DFT results

Formula, Symmetry, System, Functional, Surface ionization potential [eV]
(010)-oriented LiWSbO6 surface, #60, "outermost layer 2 O, subsurface Li, from the bulk band edges", r²SCAN, 8.36
(112)-oriented YPS4 surface, #142, "outermost layer S, subsurface half a layer of S and S, from the bulk band edges", r²SCAN, 6.78
PbBiVO5, C2/m, "(001) surface, ending in O over V, from the bulk band edges", r²SCAN, 7.62
(110)-oriented CsH3P2O6 surface, #2, "outermost layer P, subsurface CsO, from the bulk band edges", r²SCAN, 6.28
(001)-oriented TlAgS surface, #62, "outermost layer Ag, subsurface S, from the bulk band edges", r²SCAN, 3.92
(10-10)-oriented BaZnO2 surface, #152, "outermost layer ZnO, subsurface ZnO, from the bulk band edges", HSE06, 6.06
(101)-oriented AgInTe2 surface, #122, "outermost layer Ag, subsurface Te and Ag, from the bulk band edges", HSE06, 5.39
(11-20)-oriented Na2OsO4 surface, #189, "outermost layer Na3O2, subsurface O, from the bulk band edges", HSE06, 4.88
(110)-oriented Ni(BF4)F surface, #15, "outermost layer F, subsurface B, F and F, from the bulk band edges", r²SCAN+U, 9.62
BiO2, C2/c, "(110) surface, ending in half a plane of Bi over O, from the bulk band edges", r²SCAN, 5.75
(10-1)-oriented SrMgB2O5 surface, #14, "outermost layer half a layer of Sr, subsurface Mg, O, O, O, B4O4, O, O, O, Mg and 2 Sr, from the bulk band edges", r²SCAN, 5.00
(100)-oriented K3AuSn4 surface, #59, "outermost layer Sn, subsurface K3AuSn2, from the bulk band edges", r²SCAN, 3.74
(-111)-oriented Cu4NiSi2S7 surface, #1, "outermost layer Cu, subsurface S and SiS, from the bulk band edges", r²SCAN, 5.47
(11-20)-oriented ordered Hg0.5Zn0.5S surface, #160, -, r²SCAN, 5.89
γ-Ca2SiO4, Pnma, "(100) surface, ending in Ca over 2 O, from the bulk band edges", HSE06, 5.50
GaNbO4, P2/c, "(001) surface, 9.9 Å film", r²SCAN, 7.21